DFT results

B2 PdCa, wavelength: 250, thickness: 10 by DFT (PBE) → minimum ħω_p over polarizations 4.68 eV, reflectance at 250 nm 27 %, −ε′/ε″ (250 nm) 0.00, CIE 1976 lightness (L*) 81, a* (CIE 1976 L*a*b*) 7, b* value 11
Ba$_{2}$TlTeO$_{6}$ (R$\bar{3}$) by r2SCAN meta-GGA → minimum ħω_p over polarizations 2.80 eV, α$_{sol}$ (flat surface) 73 %, T$_{vis}$ (daylight, 200 nm thick film) 7 %
magnesium aluminum germanide (MgAl$_{2}$Ge$_{3}$) (P2/m), wavelength: 300, thickness: 10 by DFT (PBEsol) → minimum ħω_p over polarizations 8.34 eV, reflectance at 300 nm 86 %, −ε′/ε″ (300 nm) 3.24, CIE 1976 lightness (L*) 93, a* (CIE 1976 L*a*b*) 0.00, b* value 0.00
Li16In2S7 (I4/mmm), wavelength: 633, thickness: 10 by r2SCAN meta-GGA → minimum ħω_p over polarizations 0.00 eV, intermediate principal plasma energy normalized to the largest 1, photon-energy span of the optically clear window above the lowest-lying plasmon mode 0.00 eV, reflectance at 633 nm 37 %, −ε′/ε″ (633 nm) 0.00, CIE 1976 lightness (L*) 56
iridium aluminum germanide (IrAl$_{2}$Ge$_{3}$) (I4cm), wavelength: 300, thickness: 10 by DFT (PBEsol) → minimum ħω_p over polarizations 3.05 eV, reflectance at 300 nm 61 %, −ε′/ε″ (300 nm) 0.48, CIE 1976 lightness (L*) 83, a* (CIE 1976 L*a*b*) 1, b* value 0.00
MgHgCd (P4mm), wavelength: 300, thickness: 10 by DFT (PBEsol) → minimum ħω_p over polarizations 8.37 eV, intermediate principal plasma energy normalized to the largest 0.98, reflectance at 300 nm 87 %, −ε′/ε″ (300 nm) 4.54, CIE 1976 lightness (L*) 95, a* (CIE 1976 L*a*b*) -1
rubidium platinum boride (RbPt$_{2}$B$_{2}$) (C2/m) by r2SCAN meta-GGA → minimum ħω_p over polarizations 0.87 eV, α$_{sol}$ (flat surface) 69 %, −ε′/ε″ (633 nm) 0.00, reflectance at 633 nm 16 %, T$_{vis}$ (daylight, 10 nm thick film) 83 %, reflectance difference between polarizations at 633 nm 2 points
barium aluminum germanide (BaAl$_{6}$Ge$_{2}$) (P4/mmm), wavelength: 354, thickness: 10 by r2SCAN meta-GGA → minimum ħω_p over polarizations 3.38 eV, reflectance at 354 nm 76 %, −ε′/ε″ (354 nm) 1.15, CIE 1976 lightness (L*) 82, a* (CIE 1976 L*a*b*) 5, b* value -4
Na7CdBC57 (P1), wavelength: 633, thickness: 10 by DFT (PBEsol) → minimum ħω_p over polarizations 0.72 eV, intermediate principal plasma energy normalized to the largest 0.90, photon-energy span of the optically clear window above the lowest-lying plasmon mode 0.43 eV, reflectance at 633 nm 43 %, −ε′/ε″ (633 nm) 0.00, CIE 1976 lightness (L*) 39
Ag$_{3}$Cs$_{2}$BH$_{4}$ (P3m1) by r2SCAN+rVV10 → minimum ħω_p over polarizations 0.20 eV, α$_{sol}$ (flat surface) 43 %, −ε′/ε″ (633 nm) 1.34, reflectance at 633 nm 61 %, T$_{vis}$ (daylight, 10 nm thick film) 89 %, reflectance difference between polarizations at 633 nm 68 points
CsScF3 (No. 194) by r2SCAN+rVV10 → minimum ħω_p over polarizations 0.81 eV, α$_{sol}$ (flat surface) 70 %, −ε′/ε″ (633 nm) 0.00, reflectance at 633 nm 31 %
potassium tungsten oxide (KW$_{2}$O$_{6}$) (P4/m), wavelength: 633, thickness: 10 by r2SCAN meta-GGA → minimum ħω_p over polarizations 2.41 eV, intermediate principal plasma energy normalized to the largest 0.51, photon-energy span of the optically clear window above the lowest-lying plasmon mode 1.42 eV, reflectance at 633 nm 25 %, −ε′/ε″ (633 nm) 0.00, CIE 1976 lightness (L*) 35
Li$_{2}$PtSn intermetallic (F$\bar{4}$3m), wavelength: 633, thickness: 10 by DFT (PBE) → minimum ħω_p over polarizations 7.05 eV, reflectance at 633 nm 83 %, −ε′/ε″ (633 nm) 3.11, CIE 1976 lightness (L*) 83, a* (CIE 1976 L*a*b*) 6, b* value 42
YNi$_{2}$Zn$_{3}$ intermetallic (P6/mmm), wavelength: 633, thickness: 10 by DFT (PBEsol) → minimum ħω_p over polarizations 4.81 eV, reflectance at 633 nm 54 %, −ε′/ε″ (633 nm) 0.46, CIE 1976 lightness (L*) 78, a* (CIE 1976 L*a*b*) -2, b* value 0.00
MgPdZn intermetallic (P4/nmm), wavelength: 800, thickness: 10 by DFT (PBEsol) → minimum ħω_p over polarizations 6.46 eV, intermediate principal plasma energy normalized to the largest 1, reflectance at 800 nm 86 %, −ε′/ε″ (800 nm) 2.03, CIE 1976 lightness (L*) 92, a* (CIE 1976 L*a*b*) -2
Li2PtH2 (I4/mmm), wavelength: 633, thickness: 10 by r2SCAN meta-GGA → minimum ħω_p over polarizations 0.92 eV, intermediate principal plasma energy normalized to the largest 1, photon-energy span of the optically clear window above the lowest-lying plasmon mode 0.00 eV, reflectance at 633 nm 66 %, −ε′/ε″ (633 nm) 3.40, CIE 1976 lightness (L*) 84